First-principles data

| Compound | Symmetry | System | Theory | Result |
|---|---|---|---|---|
| YTh2SiN5 | Pna21 | gap: G0W0, wavelength: 589, thickness: 500 | an independent-particle absorption spectrum (r2SCAN, shifted to G0W0's gap) | calculated absorption onset offset E_onset − E_g 0.18 eV; index of refraction n for 589 nm light 2.78; birefringence Δn at 589 nm 0.027 |
| SrSnSeS | P4mm | gap: own, wavelength: 589, thickness: 500 | an independent-particle absorption spectrum (r2SCAN, shifted to r2SCAN+rVV10's gap) | calculated absorption onset offset E_onset − E_g 0.15 eV; variation of the optical absorption onset with polarisation 0.61 eV; absorption coefficient at 589 nm 48.19 per μm; theoretical maximum solar cell efficiency for a film 500 nm thick 0.8 %; index of refraction n for 589 nm light 3.46; birefringence Δn at 589 nm 0.563 |
| NaBe₂(BO₃)F₂ (sodium beryllium fluoroborate) | #9 | gap: HSE06, wavelength: 589, thickness: 500 | an independent-particle absorption spectrum (r2SCAN+rVV10, shifted to HSE06's gap) | calculated absorption onset offset E_onset − E_g 0.93 eV; variation of the optical absorption onset with polarisation 0.47 eV; absorption coefficient at 589 nm 0.00 per μm; theoretical maximum solar cell efficiency for a film 500 nm thick 0.0 %; index of refraction n for 589 nm light 1.38; birefringence Δn at 589 nm 0.040 |
| Rb₂SBr₆ | #225 | gap: HSE06, wavelength: 589, thickness: 500 | an independent-particle absorption spectrum (r2SCAN+rVV10, shifted to HSE06's gap) | calculated absorption onset offset E_onset − E_g 0.35 eV; variation of the optical absorption onset with polarisation 0.00 eV; absorption coefficient at 589 nm 0.00 per μm; theoretical maximum solar cell efficiency for a film 500 nm thick 12.7 %; index of refraction n for 589 nm light 2.95; birefringence Δn at 589 nm 0.000 |
| Ba₂AlH₇ | #15 | gap: G0W0, wavelength: 589, thickness: 500 | an independent-particle absorption spectrum (r2SCAN, shifted to G0W0's gap) | calculated absorption onset offset E_onset − E_g 0.15 eV; index of refraction n for 589 nm light 1.92; birefringence Δn at 589 nm 0.033 |
| NH₄In₂I₃ | #156 | gap: HSE06, wavelength: 1064, thickness: 500 | an independent-particle absorption spectrum (r2SCAN, shifted to HSE06's gap) | calculated absorption onset offset E_onset − E_g 0.22 eV; index of refraction n for 1064 nm light 2.49; birefringence Δn at 1064 nm 0.038 |
| K₆BaS₄ | #137 | gap: HSE06, wavelength: 589, thickness: 500 | an independent-particle absorption spectrum (r2SCAN, shifted to HSE06's gap) | calculated absorption onset offset E_onset − E_g 0.32 eV; index of refraction n for 589 nm light 1.84; birefringence Δn at 589 nm 0.023 |